First-principles data

Ti2Mo2Rh (I4/mmm, No. 139)
functional: PBEsol
unit-cell volume (10 atoms): 149.5 Å³
volume per atom: 14.95 Å³

IrAu2Zn6 (C2/m, No. 12)
functional: r2SCAN
conventional cell volume (Z = 2): 261.7 Å³

Pd2Sn4Sb (R-3m, No. 166)
functional: r2SCAN
cell volume (hexagonal axes): 506.5 Å³
number of atoms in the cell: 21
volume per atom: 24.12 Å³

Ti2VO6 (Ima2, No. 46)
functional: r2SCAN+U
unit cell volume (36 atoms): 409.3 Å³

β-RuNb
functional: PET-MAD-S 1.6 (machine-learned potential)
unit cell volume: 31.78 Å³
number of formula units Z: 1

Ca4Bi2O (I4/mmm)
functional: r2SCAN
unit cell volume (14 atoms): 370.2 Å³

Pd3Zn3Al2 (P-62m, No. 189)
functional: r2SCAN
cell volume V: 116.4 Å³
number of atoms in the cell: 8
volume per atom: 14.55 Å³

BaCuP (P63/mmc)
functional: HSE06
unit cell volume (6 atoms): 141.3 Å³
volume per atom: 23.55 Å³

MgZrN2 (P3m1)
functional: HSE06
unit-cell volume: 50.36 Å³
number of formula units Z: 1

SrCaZrTiO6 (F-43m, No. 216)
functional: PW91
volume of the unit cell: 521.1 Å³
number of formula units Z: 4

Li3Tl (Fm-3m, No. 225)
functional: r2SCAN
volume of the conventional unit cell (16 atoms): 292.8 Å³

CuH4WNTe4 (I-4, No. 82)
functional: HSE06+D3
volume of the unit cell (22 atoms): 455.3 Å³

FeCoB2 (Pmn2_1, No. 31)
functional: MACE-MPA-0 (machine-learned potential)
volume of the conventional unit cell: 61.77 Å³
number of formula units Z: 2

Ta2PSbS2 (Cm, No. 8)
functional: AM05
cell volume V: 223.4 Å³
number of atoms in the cell: 12

IrAg7 (Fm-3m, No. 225)
functional: r2SCAN+rVV10
unit cell volume (Z = 4): 525.7 Å³

Co4Ni3Cu (P2/m, No. 10)
functional: EAM (force field)
conventional cell volume: 89.03 Å³
number of formula units Z: 1
volume per atom: 11.13 Å³

Sr2RuNiSi2 (P-4m2)
functional: HSE12s
cell volume V (Z = 1): 143.0 Å³
volume per atom: 23.84 Å³

Nb3B (Pm-3n)
functional: r2SCAN
volume of the unit cell: 121.3 Å³
number of formula units Z: 2

TiNiCuAl (F-43m)
functional: r2SCAN
unit-cell volume (Z = 4): 206.3 Å³

Ge6TeSe5 (Cm, No. 8)
functional: PBEsol
volume of the unit cell: 541.1 Å³
number of formula units Z: 2

KTlSn2O6 (Fm-3m, No. 225)
functional: r2SCAN+rVV10
volume of the conventional unit cell (Z = 4): 529.6 Å³

Ba3Pd3Zn3AlSi2 (Cm)
functional: MACE-MPA-0 (machine-learned potential)
unit-cell volume (24 atoms): 586.6 Å³

AgBO2 (I-42d)
functional: r2SCAN
unit-cell volume (16 atoms): 147.5 Å³

B2 LaMg (Pm-3m)
functional: revPBE+D3
unit-cell volume (Z = 1): 58.56 Å³

ScAuHg (P4/mmm)
functional: LDA
unit cell volume: 111.5 Å³
number of formula units Z: 2
volume per atom: 18.58 Å³

Sn4S3Se4Te (P3m1, No. 156)
functional: rev-vdW-DF2
cell volume V: 308.4 Å³
number of formula units Z: 1

Cd2STe (R-3m, No. 166)
functional: HSE06
conventional cell volume (hexagonal axes, 24 atoms): 576.1 Å³

CaZnAsH (R-3m)
functional: PET-OMat-S (machine-learned potential)
cell volume (hexagonal axes, Z = 6): 436.5 Å³

VSe (Cmcm, No. 63)
functional: MACE-MPA-0 (machine-learned potential)
remark: doubtful: it relaxed to a cell whose proportions differ from the given one's by over 8%
cell volume (Z = 4): 143.4 Å³
volume per atom: 17.92 Å³

MnPtNi6 (P4/mmm, No. 123)
functional: PBEsol
unit cell volume: 89.90 Å³
number of formula units Z: 1
volume per atom: 11.24 Å³

TiPtCuAu (I-4m2, No. 119)
functional: EAM (force field)
remark: doubtful: it relaxed to a cell whose proportions differ from the given one's by over 8%
conventional cell volume: 121.5 Å³
number of atoms in the cell: 8

hexagonal CdTe (P6_3mc, No. 186)
functional: PBEsol
volume of the unit cell: 135.5 Å³
number of formula units Z: 2
volume per atom: 33.87 Å³